Calculated properties

Compound; Space group; System; Functional; Remark; Result
half-Heusler ThPtSn; -; -; r2SCAN+rVV10; -; "density 11.67 g/cm³; cohesive energy 6.50 eV/atom"
hexagonal MgTi₄InC₂; P-6m2, #187; -; PBEsol; -; resistivity at 300 K 18.3 μΩ cm
Cs2MoCl6; I4/mmm; -; time-dependent LDA; -; main peak of electron energy loss by TDDFT 22.8 eV
orthorhombic EuPdAl₄; Cmcm, #63; -; r2SCAN; -; "density 5.37 g/cm³; cohesive energy 4.01 eV/atom; states at Fermi level 0.337 per eV per atom"
monoclinic CaPbZrTiO₆; Pm, #6; +3% biaxial strain parallel to (010), zero out-of-plane strain; SCAN; doubtful; hole mass (harmonic mean over directions) 1.701 m_e
Pt3Ga7; Im-3m; -; r2SCAN; -; "density 10.47 g/cm³; energy above competing phases 9 meV/atom; cohesive energy 4.25 eV/atom; states at Fermi level 0.23 per eV per atom"
rhombohedral yttrium(III) bromide; R-3, #148; -; HSE06+D3; -; volume 33.0 Å³/atom
hexagonal SrAuAs; P6₃/mmc, #194; -; r2SCAN; -; formation energy -1.06 eV/atom